Calculated properties

r²SCAN gives the Nb-Co-Ni-Ga compound NbCoNiGa (space group F-43m, No. 216) a crystallographic density Dx of 8.84 g/cm3.

HSE06 gives Lu2ScInGaN5 (space group Imm2, No. 44) a crystallographic density Dx of 8.937 g/cm3, a mean distance to the closest neighbouring atom of 2.236 Å, an a-axis lattice constant of 3.243 Å, a unit-cell parameter b of 4.646 Å, a cell parameter along the c axis of 16.02 Å and an average nearest-neighbor distance around Sc (CN = 6) of 2.280 Å.

r²SCAN predicts that the zinc beryllium oxide ZnBe7O8 (space group Cmc2_1, No. 36) has a crystallographic density Dx of 3.61 g/cm3, a ΔE vs. competing phases of 38 meV atom⁻¹ and an atomization energy per atom of 5.95 eV per atom.

r²SCAN gives Zn2Co3MoS8 (space group P-43m) a crystallographic density Dx of 4.84 g/cm3, a ΔE vs. competing phases of 57 meV atom⁻¹ and an atomization energy per atom of 4.02 eV per atom.

r²SCAN predicts that the barium cadmium antimonide BaCd2Sb (space group P4mm, No. 99) has a crystallographic density Dx of 6.080 g/cm3, a mean distance to the closest neighbouring atom of 3.140 Å, an a-axis lattice constant of 4.464 Å, a cell parameter along the c axis of 6.633 Å and a Cd-site bond length averaged over the 6 nearest neighbours of 3.115 Å.

r2SCAN+rVV10 gives a-Zr-La-O (cation ratio Zr:La = 62:38) (remark: a learned potential made the glass) a mass density ρm of 5.71 g/cm3.

r2SCAN+rVV10 predicts that Li2ZnIn4Se4S2 (space group P-3m1, No. 164) has a crystallographic density Dx of 4.75 g/cm3, a ΔE vs. competing phases of 32 meV atom⁻¹ and an atomization energy per atom of 3.36 eV per atom.

r²SCAN gives the Ti-Pt-Al compound Ti2PtAl3 (space group R-3m, No. 166) a crystallographic density Dx of 6.603 g/cm3, a mean distance to the closest neighbouring atom of 2.662 Å, an a-axis lattice constant of 5.149 Å, a cell parameter along the c axis of 12.21 Å and a Ti-site bond length averaged over the 16 nearest neighbours of 3.021 Å.

r2SCAN+rVV10 gives a-Si–O–Ca–Na–Mg (24.9 at.% Si, 60.1 at.% O, 3.7 at.% Ca, 9.3 at.% Na and 2.1 at.% Mg) (remark: a learned potential made the glass) a mass density ρm of 2.46 g/cm3.

HSE06 gives ordered Zr0.75Ti0.25O2 (space group P-43m, No. 215) (-1.2% biaxial strain in the (001) plane) a crystallographic density Dx of 5.838 g/cm3, a mean distance to the closest neighbouring atom of 1.982 Å, a shortest Zr–neighbor distance in the first coordination shell of 2.074 Å, a longest Zr bond length in the first coordination shell of 2.334 Å and an ε⊥ (normal to the (001) plane) of 0.911 %.

r2SCAN+U+rVV10 predicts that TiSiO3 (space group C2/m, No. 12) has a crystallographic density Dx of 3.38 g/cm3 and a ΔE vs. competing phases of 99 meV atom⁻¹.

HSE06 predicts that Rb2CuAuO4 (space group Amm2) has a crystallographic density Dx of 4.893 g/cm3, a mean distance to the closest neighbouring atom of 2.092 Å, an a-axis lattice constant of 5.724 Å, a unit-cell parameter b of 4.865 Å, a cell parameter along the c axis of 12.08 Å and an average nearest-neighbor distance around Cu (CN = 4) of 1.822 Å.

r²SCAN predicts that the Mo-Rh-Cu compound MoRh2Cu (space group P2/m, No. 10) has a crystallographic density Dx of 11.16 g/cm3, a ΔE vs. competing phases of 27 meV atom⁻¹, an atomization energy per atom of 5.27 eV per atom and a DOS at the Fermi level of 0.61 per eV per atom.

r2SCAN+rVV10 predicts that amorphous Zn79Ga15W6 oxide (remark: a learned potential made the glass) has a dens. of 5.745 g/cm3, an elastic modulus (E) of 90.966 GPa, an average cation coordination of 4.306, a mean bond length ⟨d⟩ of 1.962 Å and a ΔE_form of -1.703 eV per atom.

GGA-PBEsol predicts that HfTi2N (space group Cmmm) has a crystallographic density Dx of 8.287 g/cm3, a mean distance to the closest neighbouring atom of 2.095 Å, an a-axis lattice constant of 4.544 Å, a unit-cell parameter b of 8.393 Å, a cell parameter along the c axis of 3.029 Å and a N-site bond length averaged over the 6 nearest neighbours of 2.114 Å.

r2SCAN+rVV10 predicts that a-(Si0.61Zr0.39)O2 (remark: a learned potential made the glass) has a mass density ρm of 3.36 g/cm3.

r²SCAN predicts that KNb12S16 (space group P-3) (no spin) has a crystallographic density Dx of 5.02 g/cm3, an atomization energy per atom of 5.65 eV per atom and a DOS at the Fermi level of 0.27 per eV per atom.

r²SCAN gives Nd2SiO5 (space group P21/c) a crystallographic density Dx of 5.95 g/cm3 and a ΔE vs. competing phases of -56 meV atom⁻¹.

r²SCAN predicts that AlB2-type TaB2 has a crystallographic density Dx of 12.30 g/cm3, an atomization energy per atom of 7.46 eV per atom and a DOS at the Fermi level of 0.315 per eV per atom. In experiments on TaB2 (P6/mmm), the density is 12.54 g/cm³ (hexagonal, theoretical density) and the cohesive energy is 502.9 kcal/mol (derived from the formation enthalpy).

r²SCAN gives Na2HfO3 (space group C2/m) a crystallographic density Dx of 6.17 g/cm3, a ΔE vs. competing phases of -100 meV atom⁻¹ and an atomization energy per atom of 5.69 eV per atom.

r²SCAN predicts that Cd3SnSeTe3 (space group R3m) has a crystallographic density Dx of 6.866 g/cm3, a mean distance to the closest neighbouring atom of 2.995 Å, an a-axis lattice constant of 4.293 Å and a Cd-site bond length averaged over the 6 nearest neighbours of 3.016 Å.

r2SCAN+rVV10 predicts that C8H5FO4 (space group P2_1/m, No. 11) has a crystallographic density Dx of 1.72 g/cm3.

r²SCAN gives TaIr (space group P4/mmm) a crystallographic density Dx of 19.58 g/cm3, a ΔE vs. competing phases of 1 meV atom⁻¹, an atomization energy per atom of 8.19 eV per atom and a DOS at the Fermi level of 0.68 per eV per atom.

GGA-PBEsol gives the Pd-Ni compound PdNi2 (space group C2/m, No. 12) a crystallographic density Dx of 10.40 g/cm3, a mean distance to the closest neighbouring atom of 2.468 Å, an a-axis lattice constant of 8.180 Å, a unit-cell parameter b of 3.597 Å, a cell parameter along the c axis of 5.154 Å and a ∠(a, c) of the conventional cell of 109.5 degrees.

r²SCAN predicts that the Li-Au compound Li15Au (space group P-6m2, No. 187) has a crystallographic density Dx of 1.64 g/cm3, a ΔE vs. competing phases of 20 meV atom⁻¹, an atomization energy per atom of 1.77 eV per atom and a DOS at the Fermi level of 0.39 per eV per atom.

r2SCAN+rVV10 gives a-Ta-Nb-Te-O (cation ratio Ta:Nb:Te = 74:6:20) (remark: a learned potential made the glass) a dens. of 6.990 g/cm3, an elastic modulus (E) of 83.685 GPa, an average cation coordination of 5.344, a mean bond length ⟨d⟩ of 1.956 Å and a ΔE_form of -2.673 eV per atom.

r²SCAN predicts that the barium tantalum oxide BaTa2O6 (space group C2/m, No. 12) has a crystallographic density Dx of 7.008 g/cm3, a mean distance to the closest neighbouring atom of 1.968 Å, an a-axis lattice constant of 9.928 Å, a unit-cell parameter b of 3.901 Å, a cell parameter along the c axis of 7.872 Å and a ∠(a, c) of the conventional cell of 112.3 degrees. Experiment gives BaTa2O6 (hexagonal, P6/mmm) a density of 7.65 g/cm³ (experimental density).

r²SCAN predicts that the potassium calcium iodide K2CaI4 (space group C2/m, No. 12) has a crystallographic density Dx of 3.497 g/cm3, a mean distance to the closest neighbouring atom of 3.258 Å, an a-axis lattice constant of 15.36 Å, a unit-cell parameter b of 4.599 Å, a cell parameter along the c axis of 9.785 Å and a ∠(a, c) of the conventional cell of 120.7 degrees.

r²SCAN gives Be6SiO8 (space group Pmn2_1, No. 31) a crystallographic density Dx of 3.04 g/cm3, a ΔE vs. competing phases of 47 meV atom⁻¹ and an atomization energy per atom of 6.29 eV per atom.

r2SCAN+U predicts that Ga2VO4 (space group P4122) has a crystallographic density Dx of 5.79 g/cm3 and a ΔE vs. competing phases of 35 meV atom⁻¹.

r2SCAN+rVV10 gives the cadmium zinc selenide CdZn2Se3 (space group Imm2, No. 44) a crystallographic density Dx of 5.48 g/cm3, a ΔE vs. competing phases of 7 meV atom⁻¹ and an atomization energy per atom of 2.92 eV per atom.

GGA-PBEsol gives the Mn-Pt-Pd-Ni compound Mn5PtPdNi3 (space group Amm2, No. 38) a crystallographic density Dx of 9.642 g/cm3, a mean distance to the closest neighbouring atom of 2.538 Å, an a-axis lattice constant of 3.228 Å, a unit-cell parameter b of 4.015 Å, a cell parameter along the c axis of 20.00 Å and a Mn-site bond length averaged over the 12 nearest neighbours of 2.660 Å.